Q: What does DFT-PBEsol give for aluminum diboride in P6/mmm, #191 (wavelength: 250, thickness: 10)?
A: The minimum plasma frequency over polarization directions is 8.38 eV, the ratio of the two largest principal plasma energies (smaller/larger) is 0.82, the optical transmission window width above the lowest-energy plasmon is 0.60 eV, the optical reflectivity at a wavelength of 250 nm is 40 %, the localised surface plasmon Q factor (−ε1/ε2) for 250 nm light is 0.00 and the perceptual lightness L* is 80.

Task: estimate the r2SCAN+rVV10 result for lead lanthanum oxide (PbLa2O2) in I4/mmm, #139.
Answer: minimum plasma frequency over polarization directions 0.60 eV, ratio of the two largest principal plasma energies (smaller/larger) 1, solar-weighted absorptance of a planar surface 50 %, visible light transmittance of a film 10 nm thick 85 %, localised surface plasmon Q factor (−ε1/ε2) for 633 nm light 0.00 and optical reflectivity at a wavelength of 633 nm 37 %

Q: What does DFT-r2SCAN give for lanthanum titanium tungsten oxide (La4Ti2W7O27) in P321, #150 (wavelength: 633, thickness: 10)?
A: The minimum plasma frequency over polarization directions is 0.25 eV, the optical transmission window width above the lowest-energy plasmon is 1.57 eV, the optical reflectivity at a wavelength of 633 nm is 60 %, the localised surface plasmon Q factor (−ε1/ε2) for 633 nm light is 1.77, the perceptual lightness L* is 53 and the a* (+ red, − green) is 43.

Q: What does DFT-r2SCAN give for barium tantalum molybdenum oxide (Ba2TaMoO6) in P4/mmm, #123?
A: The minimum plasma frequency over polarization directions is 0.02 eV, the ratio of the two largest principal plasma energies (smaller/larger) is 1, the solar-weighted absorptance of a planar surface is 65 %, the visible light transmittance of a film 10 nm thick is 58 %, the localised surface plasmon Q factor (−ε1/ε2) for 633 nm light is 0.44 and the optical reflectivity at a wavelength of 633 nm is 61 %.